Computed values

NbRuSr2O6 (I4/m), 600 K / r2SCAN / 50% thermal conductivity accumulation frequency: 110 cm-1 / 90% thermal conductivity accumulation frequency: 328 cm-1